Calculated properties

r²SCAN+rVV10 run on AgYCs2At6 (Fm-3m) finished: unit cell volume = 1854 Å³, number of formula units Z = 4, volume per atom = 46.35 Å³
r²SCAN run on AlHS2 (P21) finished: volume of the unit cell = 160.9 Å³, number of formula units Z = 2
r²SCAN run on MoCrCN (P-6m2) finished: unit-cell volume = 73.36 Å³, number of atoms in the cell = 8
r²SCAN run on V4Ti3CoS14 (P3) finished: volume of the unit cell (22 atoms) = 395.6 Å³
GGA-PBE run on Ruddlesden-Popper ZrBa2O4 (I4/mmm) finished: unit cell volume (Z = 2) = 242.2 Å³
r²SCAN run on Cu4LaCl12 (Im-3) finished: cell volume V (34 atoms) = 753.8 Å³
DFT-LDA run on Sb3Se4 (R-3m) finished: cell volume (hexagonal axes) = 554.2 Å³, number of atoms in the cell = 21
PET-OMAD-S (machine-learned potential) run on bcc V finished: conventional cell volume = 25.88 Å³, number of atoms in the cell = 2
GGA-PBE run on MoTaTi2Si4 (Pmm2) finished: unit-cell volume (8 atoms) = 121.0 Å³, volume per atom = 15.13 Å³
PET-OMat-S (machine-learned potential) run on ZrLi2Na2O4 (C2/m) finished: volume of the conventional unit cell = 222.9 Å³, number of atoms in the cell = 18
r²SCAN run on Cs2Ag2Cd (R-3m) finished: cell volume (hexagonal axes, Z = 3) = 719.5 Å³
vdW-DF2 run on SnNI (P4/nmm) finished: volume of the unit cell (6 atoms) = 159.9 Å³
r²SCAN run on MoWHfC3 (P3m1) finished: unit cell volume (6 atoms) = 65.81 Å³
r²SCAN run on orthorhombic ScPrO3 finished: unit cell volume = 262.4 Å³, number of formula units Z = 4, volume per atom = 13.12 Å³
DFT-LDA run on SiS2 (P21/c) finished: unit-cell volume (Z = 4) = 255.9 Å³, volume per atom = 21.32 Å³
optB86b-vdW run on YSbO2I2 (Cm) finished: unit-cell volume (Z = 2) = 282.4 Å³, volume per atom = 23.53 Å³